Calculated properties

TiCrMo₂C₂N₂ [No. 156], periodic 1/1 multilayer | PBEsol+DMFT | largest lasting moment of a d shell in the paramagnet: 0.195 μB | largest instantaneous moment of a d shell: 1.875 μB | mass enhancement of the quasiparticles: 1.187
MgZn5CdSe7 [Cm] | HSE (remark: without LO-TO splitting) | highest zone-center phonon: 297 cm-1
Cs₄P₂Se₆·4H₂O [No. 58] | r²SCAN | energy above hull: 0.0 meV/atom | cohesive energy: 3.31 eV/atom | density: 3.74 g/cm³
MnSb₃ [No. 62] | r²SCAN | states at the Fermi level: 0.35 per eV per atom
Ba₂Se₃ [No. 12] | diffusion Monte Carlo on cohesion (with LDA's fixed nodes) | cohesive energy by diffusion Monte Carlo: 4.16 eV per atom
RbZnSb [No. 187] | r²SCAN | formation energy: -0.50 eV/atom
NiAs-type MgS [No. 194] | LDA | formation energy: -1.57 eV/atom [measured: MgS (Fm-3m): formation enthalpy = -346 kJ/mol (298.15 K)]
BaCo₅As₃ [No. 63] | r2SCAN+DMFT at 600 K with a fixed double counting | magnetic ions' share of the states at the poorer edge of the gap by DMFT, taken as 0 if there is no gap or a wide band sets it: 0.00 %
Pb₂HfO₄ [No. 135] | HSE | theoretical band gap: 3.22 eV
Zr₃TaPt₂Ge₄ [No. 8] | SevenNet-0 (machine-learned potential) | elastic Debye temperature: 184.8 K
Ca₂CoRh₂Ir₂B₄ [No. 69] | r²SCAN | interband ε2 (0.5 eV): 16 | interband ε2 (0.75 eV): 16 | interband ε2 (1 eV): 20 | interband ε2 (1.25 eV): 24 | interband ε2 (1.5 eV): 30 | interband ε2 (2 eV): 22
TiAu₂ [No. 139], substitutional W on the Ti site, 1 out of 9 | r2SCAN+D3(BJ) | substitution energy: 3.22 eV
V3CoRh6 [P21/m] | r²SCAN | mean Bader basin volume (V): 9.4 Å³ | mean Bader basin volume (Co): 10.8 Å³ | mean Bader basin volume (Rh): 15.6 Å³
Ag₇Al [No. 69] | HSE | formation energy: -0.03 eV/atom
Y3RhCu2 [P-3m1] | r²SCAN | shear modulus: 36.2 GPa | Young's modulus: 95.4 GPa | Poisson ratio: 0.32 | density: 6.71 g/cm³ | hydrostatic bulk modulus: 87.2 GPa | universal anisotropy index: 0.01
Ta₅C₂N₃ [No. 8], neutral missing C atom (site 1 of 2), supercell of 30 atoms | rev-vdW-DF2 | density of states within about 0.4 eV of the Fermi level: 0.414 states/eV per atom
LaCoH₅ [No. 71] | PET-OMat-S (machine-learned potential) | shear modulus (Hill average): 48.88 GPa | Young's modulus (Hill average): 121.2 GPa | Poisson's ratio (Hill average): 0.240 | longitudinal speed of sound in a polycrystal: 5.121 km/s | transverse speed of sound in a polycrystal: 2.995 km/s | elastic Debye temperature: 478.4 K
Ga₄SnSb₂Se [No. 121] | r2SCAN+rVV10 shifted to the HSE06 gap | refractive index at long wavelengths: 3.74 | electronic permittivity: 14.0 | refractive index at 589 nm: 4.55 | birefringence at long wavelengths: 0.083 | birefringence at 589 nm: 0.134 | onset of direct absorption at 1 per μm: 0.83 eV
C3H6IN3S2 [C2/c] | r2SCAN+rVV10 | electrons per atom (filled shells, C 2p): 2.2 | band centre from the valence band top (filled shells, C 2p): -6.08 eV | electrons per atom (filled shells, H 1s): 0.5 | band centre from the valence band top (filled shells, H 1s): -7.14 eV | electrons per atom (filled shells, N 2p): 3.6 | band centre from the valence band top (filled shells, N 2p): -5.22 eV
Fr₄RhO₅ [No. 79] | r2SCAN shifted to the HSE06 gap | refractive index at long wavelengths: 2.16 | electronic permittivity: 4.65 | refractive index at 589 nm: 2.77 | birefringence at long wavelengths: 0.276 | birefringence at 589 nm: 0.807 | onset of direct absorption at 1 per μm: 2.11 eV
Ge₄S₃Te [No. 12] | PET-OMat-S (machine-learned potential) | volume: 21.9 Å³/atom
Yb₂Pb [No. 194] | HSE | theoretical band gap: 0.00 eV
GaAl₂N₃ [No. 8] | r²SCAN | powder d: 1.08 pm/V | largest d with pump and harmonic polarised alike: 1.43 pm/V | Miller ratio: 0.024 pm/V
In₂TaF₈ [No. 2] | r2SCAN+rVV10 | field gradient Vzz (In): -17.0 ×10²¹ V/m² | field gradient's asymmetry (In): 0.54 | quadrupole coupling size (In): 317 MHz | highest NQR line (In): 51.6 MHz | field gradient Vzz (Ta): 14.5 ×10²¹ V/m² | field gradient's asymmetry (Ta): 0.78
Hf₂V₃Ga [No. 166] | r²SCAN | states at the Fermi level: 1.11 per eV per atom
HfNiIrGa [I-4m2] | r²SCAN | states at Fermi level with spin-orbit coupling: 0.30 per eV per atom
hexahydroborite (Ca[B(OH)₄]₂·2H₂O) | r2SCAN and r2SCAN+rVV10 | highest polar longitudinal frequency: 3601 cm-1
Na₂WO₂F₄ [No. 60] | r²SCAN | elastic constant (C11): 55.5 GPa | elastic constant (C12): 33.3 GPa | elastic constant (C13): 31.1 GPa | elastic constant (C22): 62.1 GPa | elastic constant (C23): 29.3 GPa | elastic constant (C33): 61.9 GPa
Cu₂ZnSiS₃Te [No. 8], Cm-type order, 50% pairs of dissimilar atoms | evGW0@r2SCAN | theoretical band gap: 1.67 eV
I4/mmm WSi2(001) on Fm-3m MgO(100) | r2SCAN+rVV10 | shortest distance across: 1.75 Å | interface dipole: 1.94 eV
CuIn₅Te₈ [No. 5] | r2SCAN+rVV10 | elastic constant (C11): 59.7 GPa | elastic constant (C12): 23.6 GPa | elastic constant (C13): 9.8 GPa | elastic constant (C22): 42.9 GPa | elastic constant (C23): 23.0 GPa | elastic constant (C33): 59.2 GPa
Gd₃Al₅O₁₂ [No. 230], (100) facet | r²SCAN (remark: may be polar) | surface energy: 2.39 J/m2